With r2SCAN meta-GGA, we obtain for the lanthanum ytterbium tin oxide La2YbSnO6 in R-3 an average volume per atom of 14.6 A^3/atom.
With r2SCAN meta-GGA, we obtain for the V-Pt compound VPt7 in Fm-3m (under an applied pressure of 4 GPa) an average volume per atom of 14.9 A^3/atom.
Calculations on ErVO3 in Pnma with r²SCAN+U yield an average volume per atom of 11.0 A^3/atom.
Calculations on the sodium lithium arsenide Na2LiAs in P6_3/mmc with r2SCAN meta-GGA yield an average volume per atom of 21.5 A^3/atom.
Calculations on Cu10Hg3Zn2Sn5S20 in C2 with r2SCAN meta-GGA yield an average volume per atom of 20.7 A^3/atom.
Calculations on NaICl2 in R-3m with PET-OMat-S (machine-learned potential) yield an average volume per atom of 32.8 A^3/atom.
With DFT (PBEsol), we obtain for Ca6TiS8 in Fm-3m an average volume per atom of 22.9 A^3/atom.
With r2SCAN meta-GGA, we obtain for the Tb-Pt-Sn compound TbPtSn in P-62m an average volume per atom of 21.7 A^3/atom.
Calculations on the calcium iridium phosphide Ca2Ir12P7 in P-3 with r2SCAN meta-GGA yield an average volume per atom of 14.7 A^3/atom.
Calculations on Co2Pt2Ni3Al7 in P4/mmm with DFT (PBEsol) yield an average volume per atom of 12.3 A^3/atom.
With r²SCAN+U, we obtain for the potassium iron oxide K2FeO4 in Pnma an average volume per atom of 16.2 A^3/atom.
With r2SCAN meta-GGA, we obtain for Zr2FeP in Amm2 an average volume per atom of 17.0 A^3/atom.
With r²SCAN+rVV10, we obtain for the cesium manganese neptunium selenide Cs2MnNp2Se6 in C2/m an average volume per atom of 33.4 A^3/atom.
With N12, we obtain for ScSbSe in P4/nmm an average volume per atom of 22.6 A^3/atom.
With r2SCAN meta-GGA, we obtain for the silver palladium fluoride Ag3PdF6 in Fmmm an average volume per atom of 15.3 A^3/atom.
With DFT (PBEsol), we obtain for the calcium nickel aluminum silicide Ca3NiAl3Si2 in P-62m an average volume per atom of 19.1 A^3/atom.